DFT results

We ran r2SCAN on Y3NiSe2 in Immm and found that its Y 4d PDOS at EF (states/eV/Y atom) is 0.66, its Ni 3d PDOS at EF (states/eV/Ni atom) is 0.19 and its Se 4p PDOS at EF (states/eV/Se atom) is 0.060.
When MoRh4Ir in Cmmm is calculated with r2SCAN, the Mo 4d PDOS at EF (states/eV/Mo atom) is 0.69, the Rh 4d PDOS at EF (states/eV/Rh atom) is 0.74 and the Ir 5d PDOS at EF (states/eV/Ir atom) is 0.62.
We ran r2SCAN on BaMg7Zn5 in Imm2 and found that its Ba 5d PDOS at EF (states/eV/Ba atom) is 1.04 and its Zn 3d PDOS at EF (states/eV/Zn atom) is 0.005.
When YMg2Ag2 in I4/mmm is calculated with r2SCAN, the Y 4d PDOS at EF (states/eV/Y atom) is 1.32 and the Ag 4d PDOS at EF (states/eV/Ag atom) is 0.042.
We ran r2SCAN on MnTa2Te4 in C2/m and found that its Mn 3d PDOS at EF (states/eV/Mn atom) is 0.10, its Ta 5d PDOS at EF (states/eV/Ta atom) is 0.64, its Te 5s PDOS at EF (states/eV/Te atom) is 0.006 and its Te 5p PDOS at EF (states/eV/Te atom) is 0.16.
When SrPtZnGe2 in I-4m2 is calculated with r2SCAN, the Sr 4d PDOS at EF (states/eV/Sr atom) is 0.30, the Pt 5d PDOS at EF (states/eV/Pt atom) is 0.33, the Zn 3d PDOS at EF (states/eV/Zn atom) is 0.016, the Ge 4s PDOS at EF (states/eV/Ge atom) is 0.045 and the Ge 4p PDOS at EF (states/eV/Ge atom) is 0.37.
We ran r2SCAN on Ca3Cu6P5 in Pmmn and found that its Ca 3d PDOS at EF (states/eV/Ca atom) is 0.14, its Cu 3d PDOS at EF (states/eV/Cu atom) is 0.17 and its P 3p PDOS at EF (states/eV/P atom) is 0.45.
When Ca8Cu2Zn in Cm is calculated with r2SCAN, the Ca 3d PDOS at EF (states/eV/Ca atom) is 0.61, the Cu 3d PDOS at EF (states/eV/Cu atom) is 0.043 and the Zn 3d PDOS at EF (states/eV/Zn atom) is 0.004.
We ran r2SCAN on MoAs2S in C2/m and found that its Mo 4d PDOS at EF (states/eV/Mo atom) is 0.32, its As 4s PDOS at EF (states/eV/As atom) is 0.010, its As 4p PDOS at EF (states/eV/As atom) is 0.15 and its S 3p PDOS at EF (states/eV/S atom) is 0.050.
We ran r2SCAN on TaNb2Pt3 in Pmma and found that its Ta 5d PDOS at EF (states/eV/Ta atom) is 0.57, its Nb 4d PDOS at EF (states/eV/Nb atom) is 0.52 and its Pt 5d PDOS at EF (states/eV/Pt atom) is 0.27.
When Fe3Ni4Rh in Pmma is calculated with r2SCAN, the Fe 3d PDOS at EF (states/eV/Fe atom) is 0.65, the Ni 3d PDOS at EF (states/eV/Ni atom) is 0.50 and the Rh 4d PDOS at EF (states/eV/Rh atom) is 0.57.
When La3Pt in Pnma is calculated with r2SCAN, the La 5d PDOS at EF (states/eV/La atom) is 0.85, the La 4f PDOS at EF (states/eV/La atom) is 0.088 and the Pt 5d PDOS at EF (states/eV/Pt atom) is 0.10.
We ran r2SCAN on Pd7GeP2 in I4/mmm and found that its Pd 4d PDOS at EF (states/eV/Pd atom) is 0.42, its Ge 4s PDOS at EF (states/eV/Ge atom) is 0.11, its Ge 4p PDOS at EF (states/eV/Ge atom) is 0.53 and its P 3p PDOS at EF (states/eV/P atom) is 0.58.
We ran r2SCAN on MnFe5Ge3 in P-31m and found that its Mn 3d PDOS at EF (states/eV/Mn atom) is 0.50, its Fe 3d PDOS at EF (states/eV/Fe atom) is 0.77, its Ge 4s PDOS at EF (states/eV/Ge atom) is 0.042 and its Ge 4p PDOS at EF (states/eV/Ge atom) is 0.18.
We ran r2SCAN on NiPd2Se4 in C2/m and found that its Ni 3d PDOS at EF (states/eV/Ni atom) is 0.63, its Pd 4d PDOS at EF (states/eV/Pd atom) is 0.36 and its Se 4p PDOS at EF (states/eV/Se atom) is 0.46.
When Pb2MnReO6 in C2/m is calculated with r2SCAN+U, the Pb 6s PDOS at EF (states/eV/Pb atom) is 0.011, the Pb 6p PDOS at EF (states/eV/Pb atom) is 0.12, the Mn 3d PDOS at EF (states/eV/Mn atom) is 0.050, the Re 5d PDOS at EF (states/eV/Re atom) is 1.32 and the O 2p PDOS at EF (states/eV/O atom) is 0.13.
When CaPd2In5 in Immm is calculated with r2SCAN, the Ca 3d PDOS at EF (states/eV/Ca atom) is 0.23, the Pd 4d PDOS at EF (states/eV/Pd atom) is 0.16, the In 5s PDOS at EF (states/eV/In atom) is 0.054 and the In 5p PDOS at EF (states/eV/In atom) is 0.29.
When Hf2ZrSn in Cmcm is calculated with r2SCAN, the Hf 5d PDOS at EF (states/eV/Hf atom) is 0.51, the Zr 4d PDOS at EF (states/eV/Zr atom) is 0.74, the Sn 5s PDOS at EF (states/eV/Sn atom) is 0.006 and the Sn 5p PDOS at EF (states/eV/Sn atom) is 0.074.
When La6Ge2Se3S in C2/m is calculated with r2SCAN+rVV10, the La 5d PDOS at EF (states/eV/La atom) is 0.47, the La 4f PDOS at EF (states/eV/La atom) is 0.075, the Ge 4s PDOS at EF (states/eV/Ge atom) is 0.001, the Ge 4p PDOS at EF (states/eV/Ge atom) is 0.13, the Se 4p PDOS at EF (states/eV/Se atom) is 0.051 and the S 3p PDOS at EF (states/eV/S atom) is 0.034.
We ran r2SCAN on YCo2Zn3 in Imma and found that its Y 4d PDOS at EF (states/eV/Y atom) is 0.67, its Co 3d PDOS at EF (states/eV/Co atom) is 0.53 and its Zn 3d PDOS at EF (states/eV/Zn atom) is 0.012.
We ran r2SCAN on Ti4Ta2Si3C3 in C2/c and found that its Ti 3d PDOS at EF (states/eV/Ti atom) is 0.59, its Ta 5d PDOS at EF (states/eV/Ta atom) is 0.47, its Si 3p PDOS at EF (states/eV/Si atom) is 0.17 and its C 2p PDOS at EF (states/eV/C atom) is 0.054.
We ran r2SCAN on La3Mn2N6 in I4/mmm and found that its La 5d PDOS at EF (states/eV/La atom) is 0.073, its La 4f PDOS at EF (states/eV/La atom) is 0.055, its Mn 3d PDOS at EF (states/eV/Mn atom) is 0.39 and its N 2p PDOS at EF (states/eV/N atom) is 0.42.
We ran r2SCAN on La3NiRh in C2/m and found that its La 5d PDOS at EF (states/eV/La atom) is 0.94, its La 4f PDOS at EF (states/eV/La atom) is 0.094, its Ni 3d PDOS at EF (states/eV/Ni atom) is 0.29 and its Rh 4d PDOS at EF (states/eV/Rh atom) is 0.13.
We ran r2SCAN on Sc3Co2 in P-3m1 and found that its Sc 3d PDOS at EF (states/eV/Sc atom) is 0.61 and its Co 3d PDOS at EF (states/eV/Co atom) is 0.34.